Simulation summary

At the r²SCAN level, AcS2 in P4/mbm shows a conventional cell volume of 1229 Å³ and a number of atoms in the cell of 48.
According to PET-MAD-S 1.6 (machine-learned potential), Ga6AlP3As4 in Imm2 has a unit cell volume (28 atoms) of 607.4 Å³.
According to r²SCAN, Ni12Y2Si7 in P-6 has a volume of the unit cell (21 atoms) of 264.4 Å³.
According to GGA-PBEsol, AlCdAgSe3 in Cm has a volume of the conventional unit cell (Z = 2) of 305.2 Å³ and a volume per atom of 25.43 Å³.